{"compound": "Hg2SeTe", "space_group": "R-3m", "method": "LDA", "unit cell volume (hexagonal axes) [Å³]": 291.7, "number of formula units Z": 3}
{"compound": "titanium tin oxide TiSnO4", "space_group": "Cmmm, No. 65", "method": "PBE", "unit cell volume [Å³]": 139.8, "number of atoms in the cell": 12}
{"compound": "Co", "space_group": "Fm-3m", "method": "rSCAN", "unit cell volume (4 atoms) [Å³]": 43.31}
{"compound": "Sr2Pd3AuSnGe3", "space_group": "Cm, No. 8", "method": "PBEsol", "unit cell volume [Å³]": 821.5, "number of formula units Z": 4}
{"compound": "lanthanum niobate", "space_group": "P21/c, No. 14", "method": "r²SCANh", "unit cell volume [Å³]": 328.3, "number of formula units Z": 4}
{"compound": "Ga2GeTe", "space_group": "I-42d", "method": "r²SCANh", "unit cell volume [Å³]": 421.4, "number of atoms in the cell": 16}
{"compound": "barium indium oxide Ba3InO", "space_group": "Pm-3m, No. 221", "method": "TM", "unit cell volume [Å³]": 162.5, "number of formula units Z": 1, "volume per atom [Å³]": 32.51}
{"compound": "LiCaMgSiN3", "space_group": "C2/m, No. 12", "method": "r2SCAN", "unit cell volume (28 atoms) [Å³]": 323.7, "volume per atom [Å³]": 11.56}
{"compound": "C16H10BrFO", "space_group": "P-1", "method": "r²SCAN+rVV10", "unit cell volume [Å³]": 597.4, "number of formula units Z": 2}
{"compound": "CuInSn intermetallic", "space_group": "I4mm, No. 107", "method": "rev-vdW-DF2", "unit cell volume (Z = 2) [Å³]": 126.2}
{"compound": "CsLiSO", "space_group": "P3m1, No. 156", "method": "PBEsol", "unit cell volume (8 atoms) [Å³]": 197.0}
{"compound": "corundum-type gallium(III) oxide", "method": "r2SCAN", "unit cell volume (hexagonal axes, 30 atoms) [Å³]": 289.2}